{"formula": "Li2Mn2Cl7", "sg": "#12", "xc": "r2SCAN+U+rVV10", "E_hull [meV atom⁻¹]": 90, "density [g/cc]": 2.30}
{"formula": "Ag2HgSnSe3S", "sg": "#8", "xc": "r2SCAN+SOC", "remark": "The undoped crystal's own electrons and holes change the coefficient by 10 μV/K or more up to 10¹⁸ per cm³ at 300 K, up to 10¹⁹ at 600 K and up to 10²⁰ at 900 K, and the second set's often at heavier doping and lower temperature too. Those values, of which some even have their sign reversed, hang on the gap, and on giving electrons and holes the same relaxation time. r2SCAN usually makes a gap too narrow. HSE06 gives these bands a gap of 0.57 eV", "S_undoped(300 K) [uV/K]": -173, "S_undoped(600 K) [uV/K]": -93, "S_undoped(900 K) [uV/K]": -69}
{"formula": "Lu2Ti4O11", "sg": "C2/c", "xc": "HSE06", "calculated band gap Eg [eV]": 4.81}
{"formula": "TlMnTiCl6", "sg": "#9", "xc": "r2SCAN+U+rVV10", "mean atomic volume [Å^3/atom]": 27.6}
{"formula": "SrCaNi4F12", "sg": "#12", "case": "+2% biaxial strain in the (001) plane", "xc": "HSE06", "mean atomic volume [Å^3/atom]": 13.7}
{"formula": "Ba2SiTe4", "sg": "P21/m", "case": "electrons", "xc": "HSE06+SOC", "thermoelectric power at 300 K and a carrier density of 1e+18 cm⁻³ [uV/K]": -506, "thermoelectric power at 300 K and a carrier density of 1e+19 cm⁻³ [uV/K]": -313, "thermoelectric power at 300 K and a carrier density of 1e+20 cm⁻³ [uV/K]": -138, "thermoelectric power at 300 K and a carrier density of 1e+21 cm⁻³ [uV/K]": -22}
{"formula": "Cs2RbScCl6", "sg": "#225", "xc": "r2SCAN+rVV10", "E_hull [meV atom⁻¹]": 24, "cohesive energy [eV/atom]": 3.91, "density [g/cc]": 3.02}
{"formula": "HfZrTi2N4", "sg": "#25", "xc": "PET-MAD-S 1.6 (machine-learned potential)", "lowest optical phonon frequency at Γ (imaginary shown as negative) [1/cm]": 155.9}